Simulation summary

DFT (r2SCAN) gives perovskite-type Rh3TmB a density of states at the Fermi energy of 0.62 per eV per atom.
r2SCAN+U predicts that SrLaMnNbO$_{6}$ (space group #7) has a site magnetic moment (max.) of 4.21 Bohr magnetons, a μ$_{0M}$ of 0.00 T and an E(lowest non-FM order) − E(FM) of -7 meV per magnetic atom.
DFT (r2SCAN) predicts that Ti$_{3}$InN (titanium indium nitride) (space group #12) has a density of states at the Fermi energy of 0.60 per eV per atom.
DFT (r2SCAN) gives nadorite (PbSbO$_{2}$Cl) an elastic constant C$_{44}$ of 27.2 GPa, an elastic constant C$_{55}$ of 15.7 GPa and an elastic constant C$_{66}$ of 18.8 GPa.
r2SCAN+rVV10 predicts that NH4AlF4 (space group P42/mbc) has a m$_{e}$* of 0.54 m_0.
DFT (LDA) predicts that the W-Ru-Zn compound WRu$_{2}$Zn (space group #123) has a mean atomic volume of 13.6 Å^3/atom.
r2SCAN+U+rVV10 predicts that NiSiF6·6H2O (space group R-3) has a μ$_{0M}$ of 0.11 T.
DFT (r2SCAN) gives the Ag-Zn-Al compound Ag$_{3}$Zn$_{4}$Al$_{2}$ (space group #12) an elastic constant C$_{11}$ of 145 GPa, an elastic constant C$_{12}$ of 83.8 GPa, an elastic constant C$_{13}$ of 63.0 GPa, an elastic constant C$_{22}$ of 116 GPa, an elastic constant C$_{23}$ of 92.1 GPa and an elastic constant C$_{33}$ of 141 GPa.
DFT-PBEsol predicts that RhPt2 (space group P-3m1) has a Debye temperature from elastic constants of 321.2 K.
DFT (r2SCAN) gives HfNi$_{4}$Si$_{2}$ (hafnium nickel silicide) (space group #136) an imaginary part of the dielectric constant due to interband transitions at 3 eV of 9.5 and an imaginary part of the dielectric constant due to interband transitions at 5 eV of 8.9.
DFT (r2SCAN) gives the Ba-Au-Zn-Al compound Ba$_{2}$AuZn$_{6}$Al (space group #12) a mean atomic volume of 23.0 Å^3/atom.
r2SCAN shifted to the HSE06 gap predicts that GdInO3 (space group Pnma) has a static index of refraction (electronic only) of 2.03, an optical dielectric constant of 4.14, a n(589 nm) of 2.08, a long-wavelength Δn of 0.041, an optical birefringence at 589 nm of 0.042 and an Abbe coefficient of 36.